First-principles data

Compound & Functional & Remark & Result \\
\hline
HfO2 (010) (Pbca)/triclinic HfZrO4 (001) [baddeleyite (001)] & r2SCAN+rVV10 & - & work of separation 3.34 J/m²; shortest distance across 2.02 Å; interface dipole -0.0940 eV \\
cubic SnTe (100)/cubic NaI (100) & r2SCAN+rVV10 & - & work of separation 0.392 J/m²; shortest distance across 3.27 Å; interface dipole 0.382 eV \\
F-43m NbFeSb(110) on I41/amd TiO2(101) & r2SCAN+rVV10 & - & work of separation 1.69 J/m²; shortest distance across 1.92 Å; interface dipole -1.06 eV \\
hexagonal La (0001)/tetragonal Ca4Bi2O (001) & r2SCAN+rVV10 & this method failed a lab check: work of separation & work of separation 0.94 J/m² \\